Task: estimate the r²SCAN result for AlCu₃ [No. 139].
Answer: bulk modulus 152 GPa

Q: What does optB86b-vdW give for Li₂GeO₃ [No. 36]?
A: The bulk modulus is 73 GPa.

Task: estimate the r²SCAN result for infinite-layer NiNdO₂.
Answer: bulk modulus 169 GPa

Task: estimate the GGA-PBEsol result for AlSrNaF₆ [No. 149].
Answer: bulk modulus 61 GPa

Q: What does r²SCAN+rVV10 give for TaCoTe₂ [No. 14]?
A: The bulk modulus is 41 GPa.

Q: What does LDA give for L12 Cu3Ag [Pm-3m]?
A: The bulk modulus is 175 GPa.

Q: What does r²SCAN give for Ga₂Pd₉Sc [No. 123]?
A: The bulk modulus is 170 GPa.

Task: estimate the r²SCAN+rVV10 result for Bi2Zr6N5 [R-3m].
Answer: bulk modulus 110 GPa

Q: What does r²SCAN give for AuCoTa₂ [No. 99]?
A: The bulk modulus is 217 GPa.

Q: What does r²SCAN+rVV10 give for C₁₄H₁₂ClN₅ [No. 2]?
A: The bulk modulus is 13 GPa.

Task: estimate the r²SCAN result for Mg2Ir4In2B [I4/mmm].
Answer: bulk modulus 169 GPa

Q: What does PET-OMat-S (machine-learned potential) give for Ca₂Zn₂GeSn [No. 187]?
A: The bulk modulus is 45 GPa.

Q: What does r²SCAN give for Mn7ZnN2 [P4/mmm]?
A: The bulk modulus is 135 GPa.

Task: estimate the MACE-MPA-0 (machine-learned potential) result for TiRuIr6 [P4/mmm].
Answer: bulk modulus 358 GPa

Q: What does SevenNet-0 (machine-learned potential) give for Fe₂VB₄ [No. 71]?
A: The bulk modulus is 259 GPa.

Task: estimate the SevenNet-0 (machine-learned potential) result for GeSi7C2 [R3m].
Answer: bulk modulus 103 GPa

Q: What does r²SCAN give for BaAgC₂O₆ [No. 15]?
A: The bulk modulus is 58 GPa.

Task: estimate the r²SCAN+rVV10 result for Na3Mn4Te6 [C2/m].
Answer: bulk modulus 22 GPa

Task: estimate the r²SCAN result for Ga₇Co₅Zr [No. 44].
Answer: bulk modulus 142 GPa

Q: What does r²SCAN give for Sc2Te [P4/nmm]?
A: The bulk modulus is 74 GPa.

Task: estimate the r²SCAN result for PdRb₃H₅ [No. 127].
Answer: bulk modulus 16 GPa

Task: estimate the r²SCAN+rVV10 result for Ag₂RbTe₂ [No. 139].
Answer: bulk modulus 29 GPa

Task: estimate the r²SCAN result for SnRhV₆ [No. 200].
Answer: bulk modulus 163 GPa

Q: What does r²SCAN+rVV10 give for In₁₃P₁₁S₃ [No. 9]?
A: The bulk modulus is 55 GPa.